Calculated properties

Ga<sub>3</sub>Al<sub>5</sub>N<sub>7</sub>P (P3m1); vdW-DF3-opt2; computed HOMO-LUMO energy gap ΔE<sub>HL</sub> 0.000 eV
Hg2Zn3S3Se2 (R3m), neutral Se-on-S antisite (site 1 of 3), 40-atom cell; PBEsol+U; computed HOMO-LUMO energy gap ΔE<sub>HL</sub> 0.000 eV
Li2In2STe3 (C2), Sb substituting for Te (site 1 of 2), 1 in 12; HSE06; computed HOMO-LUMO energy gap ΔE<sub>HL</sub> 1.067 eV; cell spin magnetic moment 1 Bohr magnetons; maximum local spin moment 0.408 Bohr magnetons
Ga7PAs2Sb4 (Imm2); PBEsol; computed HOMO-LUMO energy gap ΔE<sub>HL</sub> 0.043 eV
LiZrNiIn (F-43m), neutral Vac<sub>Ni</sub> defect, 32 atoms per supercell; sX-LDA; computed HOMO-LUMO energy gap ΔE<sub>HL</sub> 0.000 eV
HfVO<sub>4</sub> (C2/m), N<sub>O</sub> defect (site 1 of 4), sublattice concentration 1/24; HSE06; computed HOMO-LUMO energy gap ΔE<sub>HL</sub> 3.017 eV; cell spin magnetic moment 5 Bohr magnetons; maximum local spin moment 0.793 Bohr magnetons
ordered Ga<sub>0.25</sub>Al<sub>0.75</sub>P<sub>0.5</sub>As<sub>0.5</sub> (R3m), neutral Vac<sub>Ga</sub> defect, 32 atoms per supercell; LDA; computed HOMO-LUMO energy gap ΔE<sub>HL</sub> 0.000 eV
GaAl<sub>6</sub>P<sub>6</sub>Sb (Cm), In<sub>Al</sub> defect (site 4 of 6), sublattice concentration 1/18; MS0; computed HOMO-LUMO energy gap ΔE<sub>HL</sub> 0.000 eV
WO<sub>3</sub> (P-42<sub>1</sub>m), Ge<sub>W</sub> defect, sublattice concentration 1/8; TASK; computed HOMO-LUMO energy gap ΔE<sub>HL</sub> 0.000 eV
In8Se7S (P3m1), neutral In vacancy (site 2 of 8), 48-atom cell; HSE06+D3(BJ); computed HOMO-LUMO energy gap ΔE<sub>HL</sub> 0.000 eV
La<sub>2</sub>Zr<sub>2</sub>O<sub>7</sub> (Fd-3m), Rh<sub>Zr</sub> defect, sublattice concentration 1/8; DD-r²SCANH; computed HOMO-LUMO energy gap ΔE<sub>HL</sub> 2.850 eV; cell spin magnetic moment 1 Bohr magnetons; maximum local spin moment 0.722 Bohr magnetons
SnGe<sub>5</sub> (P2<sub>1</sub>), neutral Vac<sub>Ge</sub> defect (site 4 of 5), 24 atoms per supercell; PBEsol; computed HOMO-LUMO energy gap ΔE<sub>HL</sub> 0.000 eV